r2SCAN gives Ga2AlAsSe3 (Cm) a r2SCAN band gap without spin-orbit coupling of 0.88 eV.
r2SCAN gives minium (trilead tetraoxide) an electron effective mass m* of 0.42 mₑ.
LDA predicts that IrPtNi2Al4 (I4mm) has a heat of formation of -0.8 eV per atom.
r2SCAN predicts that Ca4Mg3Ga (P4/mmm) has a N(EF) of 0.64 per eV per atom.
r2SCAN predicts that In6GaSn5 (Immm) has a C_abs/V of a small sphere in water (400–700 nm) of 5.1 μm²/μm³ and a C_abs/V of a small sphere in water (700–1350 nm) of 1.2 μm²/μm³.
r2SCAN gives Ag4AuSn (Amm2) a G of 22.0 GPa, a Young's modulus of 61.3 GPa, a Poisson's ratio of 0.39, a ρ of 11.2 g cm⁻³, a bulk modulus of 95.0 GPa and a universal anisotropy factor AU of 0.63.
r2SCAN predicts that Cu2GeF6 (P4_2/mnm) has a plasma frequency ωp of 0.49 eV, a root-mean-square Fermi velocity of 1.45 ×10⁵ m/s, a product of resistivity and mean free path of 484 ×10⁻¹⁶ Ω m², a minimum unscreened plasma frequency of 0.48 eV, a highest plasma frequency ωp in any direction of 0.49 eV and a ρ × λ (best axis) of 480 ×10⁻¹⁶ Ω m².
r2SCAN gives Al10Ge2O19(010) surface (Cmc2_1) (AlO2-terminated, with Al beneath) an Al surface-atom displacement along the outward normal, referenced to the slab center of -0.43 Å.
r2SCAN+rVV10 gives P2TeS6 (R3) an elastic stiffness C15 of -4.7 GPa.
r2SCAN predicts that RbLiCd3O4 (Cm) (+1% uniaxial strain along [010]) has a volume of 16 Å³ per atom.
r2SCAN predicts that Hf5Ru4Zn (P4/mmm) has a Fermi-level DOS including spin-orbit effects of 0.16 per eV per atom and a cohesive energy Ec including the spin-orbit interaction of 6.34 eV per atom.
r2SCAN predicts that ScTaNbO6 (P4_2nm) has a volume of 12 Å³ per atom.
r2SCAN+rVV10 gives MnGeSe3 (R-3) an average Bader charge of Mn of 1.17 e, an average Bader charge of Ge of 0.75 e and an average Bader charge of Se of -0.64 e.
r2SCAN gives La2PSe (R-3m) a G of 42 GPa and a Young's modulus of 107 GPa.
r2SCAN+rVV10 predicts that Ba4AuSb2 (R-3m) has a C_abs/V of a small sphere in water (400–700 nm) of 11 μm²/μm³ and a C_abs/V of a small sphere in water (700–1350 nm) of 4.3 μm²/μm³.
r2SCAN gives Mg2Y (Fd-3m) a unit cell dimension a of 8.551 Å, a ρ of 2.922 g cm⁻³ and an average nearest-neighbor distance of 3.197 Å.
r2SCAN+rVV10 gives Ba2Ag3ZnSb4 (P-4m2) an EFG tensor eigenvalue Vzz for Ba of 2.68 ×10²¹ V/m², a Ba-site field-gradient asymmetry parameter of 0.57, a Ba NQCC (absolute value) of 15.3 MHz, a maximum barium nuclear quadrupole resonance (NQR) frequency of 8.05 MHz, an EFG tensor eigenvalue Vzz for Zn of -0.75 ×10²¹ V/m² and a Zn-site field-gradient asymmetry parameter of 0.00.
r2SCAN+rVV10 predicts that CuIn4AlSe8 (P-42m) has an EFG tensor eigenvalue Vzz for Cu of -0.89 ×10²¹ V/m², a Cu-site field-gradient asymmetry parameter of 0.00, a Cu NQCC (absolute value) of 4.74 MHz, a maximum copper nuclear quadrupole resonance (NQR) frequency of 2.37 MHz, an EFG tensor eigenvalue Vzz for In of -7.12 ×10²¹ V/m² and an In-site field-gradient asymmetry parameter of 0.95.
r2SCAN+rVV10 predicts that C5H2N2O6U (C2/c) has a number of 6d electrons per uranium atom in filled states of 1.7, a U 6d-band center vs. VBM (occupied states) of -3.69 eV, a number of 5f electrons per uranium atom in filled states of 2.6, a U 5f-band center vs. VBM (occupied states) of -1.81 eV, a number of 2p electrons per carbon atom in filled states of 2.3 and a C 2p-band center vs. VBM (occupied states) of -5.45 eV.
r2SCAN with HSE06 band edges gives O on N's site in beta-TaON (P21/c) (in the growth that favours it most) (remark: further charges may be stable) a formation energy in the +1 charge state with the Fermi level at the valence band maximum of -2.49 eV.
HSE06 + spin-orbit coupling gives conduction-band electrons in alpha-anhydrous magnesium chloride a Seebeck coefficient at 900 K and a carrier concentration of 1e+18 cm⁻³ of -510 μV K⁻¹, a Seebeck coefficient at 900 K and a carrier concentration of 1e+19 cm⁻³ of -315 μV K⁻¹ and a Seebeck coefficient at 900 K and a carrier concentration of 1e+20 cm⁻³ of -137 μV K⁻¹.
r2SCAN+rVV10 gives the (001) surface of Bi2MnSe4 (C2/m) (ending in Se over Bi) a mean surface energy γ of 0.30 J m-2 and a half the trace of the mean surface stress tensor (tensile positive) of -0.1 N/m.
r2SCAN+rVV10 gives C13H10Cl2N2PdS (P-1) a volume of 11 Å³ per atom.
PET-OMat-S (machine-learned potential) predicts that Cu3Au-type HfIr3 (remark: without LO-TO splitting) has an ω_max(Γ) of 170 1/cm.
r2SCAN gives Ca3Sc2(SeO3)6 (R-3c) (at 300 K) a κph of 1.6 W/(m K), a lattice thermal conductivity κ_pure of isotopically pure material of 1.6 W/(m K), a lattice contribution to the thermal conductivity with 100 nm grains of 1.3 W/(m K), a phonon thermal diffusivity Dph of 0.75 mm²/s, a constant-volume volumetric heat capacity ρc_v of 2.14 MJ/(m³ K) and an anharmonic phonon linewidth as a percentage of phonon frequency (weighted by heat capacity) of 2.7.
r2SCAN predicts that ZrTa8Nb2 (C2/m) has an absorptive part of the interband relative permittivity at 3 eV of 16 and an absorptive part of the interband relative permittivity at 5 eV of 18.
M06-SX predicts that dimagnesium silicate (I-42d) has a calculated lowest direct bandgap of 6.837 eV. When Mg2SiO4 (forsterite, Pnma) is measured, the band gap is 8.7 eV (300 K, normal-incidence specular reflectance).
r2SCAN+rVV10 predicts that HIO3 (P212121) has an electron m* (∥ c) of 1.1 mₑ, an electron effective mass along the a axis of 2.1 mₑ and an electron mass parallel to the b-axis of 2.3 mₑ.
rVV10 gives C7H5Cl2NO2 (P-1) a volume of 11 Å³ per atom.
HSE06 gives C12H17NO4 (P-1) a calculated minimum direct band gap of 3.32 eV and a calculated band-gap energy (incl. SOC) of 3.31 eV.
HSE06 + spin-orbit coupling predicts that conduction-band electrons in SrGa2SiO6 (C2/c) has a Seebeck coefficient at 900 K and a carrier concentration of 1e+18 cm⁻³ of -530 μV K⁻¹, a Seebeck coefficient at 900 K and a carrier concentration of 1e+19 cm⁻³ of -333 μV K⁻¹ and a Seebeck coefficient at 900 K and a carrier concentration of 1e+20 cm⁻³ of -152 μV K⁻¹.
optB86b-vdW predicts that CsPbCoH6 (Cm) (remark: doubtful) has an electron effective mass m* of 0.96 mₑ.